With GGA-PBEsol, we obtain for ruthenium diselenide (Pnnm) a unit-cell volume of 107.9 Å³, a number of atoms in the cell of 6 and a volume per atom of 17.98 Å³.

Calculations on CaCu2Au2Al8 (C2/m) with r²SCAN yield a unit-cell volume (Z = 2) of 421.2 Å³.

Calculations on CsLiTeBrCl5 (P1) with r²SCAN yield a unit-cell volume of 308.0 Å³ and a number of formula units Z of 1.

With GGA-PBEsol, we obtain for Mg2H2SiO5 (Imm2) a unit-cell volume (Z = 4) of 462.7 Å³.